Computed values

Calculations on BaCrSn2F8 in P-1 with r2SCAN+U+rVV10 yield a phonon contribution to the Helmholtz free energy (T = 50 K) of 39 meV per atom, a phonon contribution to the Helmholtz free energy (T = 100 K) of 36 meV per atom, a phonon contribution to the Helmholtz free energy (T = 200 K) of 19 meV per atom, a phonon contribution to the Helmholtz free energy (T = 298 K) of -8 meV per atom, a phonon contribution to the Helmholtz free energy (T = 600 K) of -132 meV per atom and a phonon contribution to the Helmholtz free energy (T = 1000 K) of -354 meV per atom.
With r2SCAN, we obtain for SrSbF7 in No. 2 a phonon contribution to the Helmholtz free energy (T = 50 K) of 52 meV per atom, a phonon contribution to the Helmholtz free energy (T = 100 K) of 49 meV per atom, a phonon contribution to the Helmholtz free energy (T = 200 K) of 34 meV per atom, a phonon contribution to the Helmholtz free energy (T = 298 K) of 11 meV per atom, a phonon contribution to the Helmholtz free energy (T = 600 K) of -99 meV per atom and a phonon contribution to the Helmholtz free energy (T = 1000 K) of -303 meV per atom.